Calculated properties

rhombohedral MnGe₆Se₈ (space group R3̄); r2SCAN+rVV10; net magnetic moment: 0.20 μB per atom
NbCrP (space group P-62m); HSE06; net magnetic moment: 0.00 μB per atom
CsCuInP6O18 (space group P-1); r2SCAN; net magnetic moment: 0.04 μB per atom
orthorhombic YHf₃Ir₂ (space group Pmc2₁); r2SCAN; net magnetic moment: 0.00 μB per atom
trigonal Cu₂RuO₄ (space group P3̄m1); r2SCAN; net magnetic moment: 0.15 μB per atom
monoclinic Li₂SiS₃ (space group Cc); r2SCAN+rVV10; net magnetic moment: 0.00 μB per atom
tetragonal Ni₉In₂Ga (space group P4/mmm); r2SCAN; net magnetic moment: 0.23 μB per atom
rhombohedral Rb₂MoCl₆ (space group R3̄m); r2SCAN+U+rVV10; net magnetic moment: 0.00 μB per atom
tetragonal Gd₂RuPt (space group P4/mmm); r2SCAN+rVV10; net magnetic moment: 3.50 μB per atom
zirconium sulfocarbide MAX phase (space group P6₃/mmc); r2SCAN; net magnetic moment: 0.00 μB per atom
orthorhombic Hf₂ReH (space group Immm); rev-vdW-DF2; net magnetic moment: 0.00 μB per atom
cubic Cs₂RbRuCl₆ (space group Fm3̄m); r2SCAN+rVV10; net magnetic moment: 0.10 μB per atom
Ba3Zn2 (space group P4/mmm); r2SCAN; net magnetic moment: 0.01 μB per atom
trigonal CsPbPuI₆ (space group P312); r2SCAN+rVV10; net magnetic moment: 0.56 μB per atom
tetragonal SrCoZnGe₂ (space group I4̄m2); r2SCAN; net magnetic moment: 0.00 μB per atom
monoclinic Ga₆Ge₂BiAs₃ (space group Cm); r2SCAN; net magnetic moment: 0.00 μB per atom